formula; symmetry; theory; result
orthorhombic Tl2O2ClBr; No. 25; HSE06+D3; cell volume (6 atoms) 134.1 Å³
monoclinic K3Ba6SbP2O3; No. 12; MACE-MPA-0 (machine-learned potential); cell volume V (30 atoms) 892.2 Å³
cubic elemental sulfur (S); No. 221; PBE+D3(BJ); cell volume (1 atom) 16.46 Å³
orthorhombic Ag2PdBr4; No. 64; r2SCAN+rVV10; "unit cell volume 723.8 Å³; number of atoms in the cell 28"
orthorhombic Mn5FeCo6; No. 65; GGA-PBEsol; "volume of the conventional unit cell 266.1 Å³; number of formula units Z 2; volume per atom 11.09 Å³"
perovskite RbUO3; -; r²SCAN; conventional cell volume (5 atoms) 81.30 Å³
orthorhombic In3GaP3As; No. 38; GGA-PBE; "unit-cell volume 415.8 Å³; number of formula units Z 2"
hexagonal sodium zinc antimonide (NaZnSb); No. 194; HSEsol; "conventional cell volume (6 atoms) 152.7 Å³; volume per atom 25.45 Å³"
chalcopyrite CdSnSb2; -; r2SCAN+rVV10; "unit cell volume 550.4 Å³; number of atoms in the cell 16; volume per atom 34.40 Å³"
orthorhombic MgNi5As2; No. 71; r²SCAN; "unit cell volume (16 atoms) 210.6 Å³; volume per atom 13.16 Å³"
Li5Co3O8; P2/m; r2SCAN+U; "unit cell volume 127.0 Å³; number of atoms in the cell 16"
trigonal CaZn2Sb2; No. 164; PET-MAD-S 1.6 (machine-learned potential); "conventional cell volume 127.3 Å³; number of formula units Z 1"
ScCoNiGe2; I-4m2; SevenNet-0 (machine-learned potential); "volume of the unit cell (Z = 2) 150.0 Å³; volume per atom 15.00 Å³"
hexagonal hafnium diboride; -; GGA-PBE; cell volume V (Z = 1) 29.94 Å³
monoclinic Y2ScInN4; No. 10; r²SCAN; "cell volume 106.9 Å³; number of formula units Z 1"
Ca5ZnSn3; P63/mcm; r²SCAN; "unit-cell volume 519.3 Å³; number of atoms in the cell 18; volume per atom 28.85 Å³"
hexagonal VCoP2; No. 194; r²SCAN; "cell volume V 100.6 Å³; number of atoms in the cell 8"
Co4RuNi; P-6m2; GGA-PBEsol; "conventional cell volume 65.98 Å³; number of formula units Z 1; volume per atom 11.00 Å³"
Ba3HgMn2(SO4)6; P312; r2SCAN+U; "conventional cell volume (36 atoms) 520.6 Å³; volume per atom 14.46 Å³"
trigonal ScHf2Zr2AlN2; No. 156; GGA-PBEsol; "cell volume (8 atoms) 133.3 Å³; volume per atom 16.66 Å³"
orthorhombic BaPdSb2; No. 63; r²SCAN; unit-cell volume (16 atoms) 455.6 Å³
Co2Si; Pnma; r²SCAN; unit cell volume (12 atoms) 125.0 Å³
monoclinic ruthenium tetraoxide (RuO4); No. 15; optB86b-vdW; "unit cell volume 308.8 Å³; number of formula units Z 4"
monoclinic Ba2Au6Tl5In; No. 6; r2SCAN+D4; cell volume V (14 atoms) 359.7 Å³
trigonal K2PtC2; No. 164; DFT-LDA; "unit cell volume (5 atoms) 112.0 Å³; volume per atom 22.39 Å³"
trigonal Sn2GeTe2Se; No. 156; r2SCAN+rVV10; "cell volume (Z = 1) 172.9 Å³; volume per atom 28.81 Å³"
tetragonal Sc2BC2; No. 139; GGA-PBE; unit-cell volume (10 atoms) 118.7 Å³
orthorhombic TaNb3Mo4; No. 47; r²SCAN; "unit cell volume 133.2 Å³; number of atoms in the cell 8; volume per atom 16.65 Å³"
α-elemental tin; No. 227; GGA-PBEsol; "volume of the conventional unit cell 277.5 Å³; number of atoms in the cell 8; volume per atom 34.69 Å³"
tetragonal Mn2BeB2; No. 127; r²SCAN; cell volume (10 atoms) 76.50 Å³
tetragonal Sc2SbP; No. 123; GGA-PBEsol; "conventional cell volume 85.45 Å³; number of atoms in the cell 4"
orthorhombic Y2Cu3; No. 63; r²SCAN; conventional cell volume (Z = 4) 392.4 Å³